| compound | symmetry | case | theory | remark | result |
|---|---|---|---|---|---|
| Ba2 Li3 N4 Ta1 | C2/c | - | DFT (r2SCAN) | - | electron Frohlich coupling 2.62; electron polaron binding 113 meV; electron polaron mass 1.8 m_e; hole Frohlich coupling 4.10; hole polaron binding 184 meV; mean longitudinal polar phonon 42 meV |
| Mg2 Pd3 Zn6 | P-1 | - | DFT (r2SCAN) | - | nearest neighbours (Zn–Zn) 2.57 Å; nearest neighbours (Pd–Zn) 2.60 Å; nearest neighbours (Mg–Zn) 2.68 Å |
| Ba3ZnB5O10(PO4) | Pmn21 | at 600 K | DFT (r2SCAN) | - | cubic forces at classical thermal displacements percent of harmonic 18; four phonon percent of heat carrying phonons scattering 15; tunnelling percent of conductivity 51 |
| As1 Cu3 S2 Se2 | Fmm2 | electrons | r2SCAN + SOC | The undoped crystal's own electrons and holes change the coefficient by 10 μV/K or more up to 10²⁰ per cm³ at 300 K, up to 10²¹ at 600 K and up to 10²¹ at 900 K, and the second set's often at heavier doping and lower temperature too. Those values, of which some even have their sign reversed, hang on the overlap, and on giving electrons and holes the same relaxation time. r2SCAN can close a real gap | Seebeck coefficient at 600 K (doping 1e+18 per cm³) 44 μV/K; Seebeck coefficient at 600 K (doping 1e+19 per cm³) 44 μV/K; Seebeck coefficient at 600 K (doping 1e+20 per cm³) 38 μV/K; Seebeck coefficient at 600 K (doping 1e+21 per cm³) -29 μV/K |
| AgAlSiS4 | I-4 | - | DFT (r2SCAN) | - | isochoric specific heat at 298 K 0.509 J/(g K) |
| C4 Hf1 Sn2 Ti1 | P3m1 | - | PET-OMat-S (machine-learned potential) | - | formation energy 0.31 eV per atom |
| Al2 S1 Se1 | P2/m | - | HLE16 | - | calculated band gap 2.61 eV |
| Cu2 Mo1 Se4 | P-42m | Mn_Cu, in the growth environment that most promotes this defect | r2SCAN+rVV10 with HSE06 band edges | - | formation energy with Fermi level at valence band top (charge -1) 2.22 eV |
| Ba1 La2 Ru1 | R3m | - | DFT (r2SCAN) | - | volume 39.2 Å³ per atom |
| Ga4 Sc5 Zn1 | P4/mmm | - | DFT (r2SCAN) | - | reflectance (450 nm) 54 %; reflectance (550 nm) 58 %; reflectance (633 nm) 59 %; reflectance (650 nm) 59 % |
| zircon-type NdVO4 | - | holes | r2SCAN + SOC | - | Seebeck coefficient at 300 K (doping 1e+18 per cm³) 780 μV/K; Seebeck coefficient at 300 K (doping 1e+19 per cm³) 582 μV/K; Seebeck coefficient at 300 K (doping 1e+20 per cm³) 384 μV/K; Seebeck coefficient at 300 K (doping 1e+21 per cm³) 194 μV/K |
| Al2 Be6 Mn1 | Imm2 | - | DFT (r2SCAN) | - | energy above competing phases -13 meV/atom; states at Fermi level 0.20 per eV per atom |